At the r²SCAN+rVV10 level, KLi2LaBr6 (space group No. 146) shows an E_hull of 65 meV per atom, a cohesion energy of 3.69 eV atom⁻¹ and a crystal density of 3.79 g/cm^3.